Calculated properties

crystal, symmetry, case, method, result
AlPoI, "Pnma, #62", Be_Al, "the study of a defect (r2SCAN+rVV10, against HSE06's band edges, with one trapped carrier's self-interaction removed)", mid-gap defect formation energy in the most favourable chemical-potential limit 0.58 eV; acceptor-related photoluminescence band maximum ħω_max 1.63 eV
AgBS2, "I-42d, #122", Mg_B, "the study of a defect (r2SCAN, against HSE06's band edges)", mid-gap defect formation energy in the most favourable chemical-potential limit 0.22 eV
Zn2(NH3)Se2, Pmn21, As on Se's site, "the study of a defect (r2SCAN+rVV10, against HSE06's band edges, with one trapped carrier's self-interaction removed)", mid-gap defect formation energy in the most favourable chemical-potential limit 0.45 eV
GaAl3P4, "P-43m, #215", Cu_Ga, "the study of a defect (r2SCAN, against HSE06's band edges)", mid-gap defect formation energy in the most favourable chemical-potential limit 1.52 eV
Bi3Ga5O12, Ia-3d, interstitial Mg, "the study of a defect (r2SCAN, against HSE06's band edges)", mid-gap defect formation energy in the most favourable chemical-potential limit 3.77 eV; interstitial formation energy at mid-gap (elemental reference) -0.25 eV
LiCu2MgAlTe4, "Pnma, #62", H_i, "the study of a defect (r2SCAN, against HSE06's band edges)", mid-gap defect formation energy in the most favourable chemical-potential limit 1.26 eV
Li2Sr2HfSe5, "C2/m, #12", H_i, "the study of a defect (r2SCAN, against HSE06's band edges)", mid-gap defect formation energy in the most favourable chemical-potential limit 1.05 eV